{"formula": "Ge5Pb3Se2Te6", "sg": "Cm", "xc": "HSE06", "calculated band-gap energy [eV]": 0.54}
{"formula": "Ag3TaTe4", "sg": "P-43m", "case": "holes", "xc": "r2SCAN + spin-orbit coupling", "S (300 K, doping 1e+18 cm⁻³) [μV/K]": 475, "S (300 K, doping 1e+19 cm⁻³) [μV/K]": 280, "S (300 K, doping 1e+20 cm⁻³) [μV/K]": 118, "S (300 K, doping 1e+21 cm⁻³) [μV/K]": 43}
{"formula": "Ta7Ni", "sg": "Pm-3", "xc": "HSE06", "density of states N(E) averaged over approximately EF ± 0.2 eV [states/eV per atom]": 0.780}
{"formula": "Cl6LaRb3", "sg": "C2/m", "xc": "r2SCAN", "lowest zone-centre optic mode frequency (negative when imaginary) [cm-1]": -25.53, "mean high-frequency relative permittivity": 2.354, "long-wavelength refractive index n∞ averaged over polarisation directions": 1.534}
{"formula": "C14H8CuN6O2", "sg": "P-1", "xc": "r2SCAN+rVV10 shifted to the HSE06 gap", "long-wavelength refractive index": 1.96, "optical dielectric constant": 3.83, "refractive index at a wavelength of 589 nm": 2.06, "long-wavelength Δn": 0.667, "optical anisotropy Δn (589 nm)": 0.807, "energy at which direct absorption first reaches 1 per micrometre [eV]": 3.37}
{"formula": "Na2OsBr6", "sg": "P21/c", "xc": "r2SCAN+rVV10", "site-averaged Os spin moment (incl. induced contributions) [μ_B]": 2}
{"formula": "Cl4I2K2Te", "sg": "I4/m", "xc": "HSE06", "atomic volume [Å³/atom]": 36.5}
{"formula": "Ac3Ga5InO14", "sg": "P321", "xc": "r2SCAN", "heat of formation [eV atom⁻¹]": -2.54}